Simulation summary

- Pd$_{3}$Pt$_{3}$Lu$_{2}$ [Pmmm, No. 47]: r2SCAN volume of the unit cell 133.6 Å³, number of atoms in the cell 8
- AuCu$_{5}$CsP$_{2}$ [P4/mmm, No. 123]: r2SCAN volume of the conventional unit cell (Z = 1) 169.7 Å³
- AuAs [Imma]: PBEsol unit-cell volume (Z = 4) 157.7 Å³
- SnCaSiS$_{4}$ [Pnma, No. 62]: r2SCAN cell volume V (28 atoms) 718.2 Å³
- boron nitride (BN) [P$\bar{6}$m2, No. 187]: LDA unit cell volume 34.24 Å³, number of formula units Z 2, volume per atom 8.559 Å³
- orthorhombic cesium calcium iodide [Pnma, No. 62]: r2SCAN unit cell volume 923.0 Å³, number of formula units Z 4
- ordered Ta$_{0.5}$Nb$_{0.5}$As$_{0.5}$P$_{0.5}$ [Imm2, No. 44]: r2SCAN unit cell volume 133.3 Å³, number of atoms in the cell 8, volume per atom 16.67 Å³
- SnGeC [Imm2]: PBEsol cell volume V 206.5 Å³, number of formula units Z 4, volume per atom 17.21 Å³
- IrFe$_{3}$YAs$_{12}$ [R$\bar{3}$, No. 148]: PBEsol conventional cell volume (hexagonal axes, Z = 3) 853.2 Å³
- lithium bismuthate (LiBiO$_{3}$) [R$\bar{3}$c, No. 167]: PBE cell volume (hexagonal axes) 372.1 Å³, number of atoms in the cell 30
- α-tungsten diphosphide: PET-MAD-S 1.6 (machine-learned potential) unit-cell volume 176.4 Å³, number of atoms in the cell 12
- Nb$_{2}$B$_{3}$ [Cmcm, No. 63]: r2SCAN conventional cell volume (20 atoms) 201.6 Å³
- Zn4S3Te [R3m]: r2SCAN unit-cell volume (hexagonal axes) 520.3 Å³, number of atoms in the cell 24, volume per atom 21.68 Å³
- TlIr3O6 [Cmcm]: r2SCAN unit-cell volume 649.6 Å³, number of atoms in the cell 40
- sodium sulfate-V: PBEsol volume of the unit cell (Z = 8) 710.8 Å³
- NpTlNaCl$_{6}$ [P$\bar{3}$1c, No. 163]: r2SCAN+U unit cell volume 589.0 Å³, number of formula units Z 2
- Ni$_{2}$ZrSi$_{2}$ [I4/mmm, No. 139]: MACE-MPA-0 (machine-learned potential) unit cell volume (10 atoms) 137.5 Å³
- Hf3UN4 [Pm-3m]: HISS unit cell volume (Z = 1) 96.86 Å³
- SnZrPb$_{2}$O$_{6}$ [P4/mmm, No. 123]: LAK volume of the conventional unit cell 144.0 Å³, number of formula units Z 1
- C13H12N2O2 [P-1]: HSE06+D3 unit cell volume (Z = 2) 548.1 Å³
- RuHfSr$_{3}$O$_{7}$ [I4mm, No. 107]: SevenNet-0 (machine-learned potential) unit cell volume 344.4 Å³, number of formula units Z 2
- AlSc$_{3}$O$_{6}$ [Cm, No. 8]: PET-OMAD-S (machine-learned potential) unit cell volume 222.9 Å³, number of atoms in the cell 20
- BiLuCl$_{6}$ [C2, No. 5]: r2SCAN unit cell volume (16 atoms) 509.8 Å³
- pyrite palladium diselenide: PET-OMAD-S (machine-learned potential) cell volume V (12 atoms) 232.7 Å³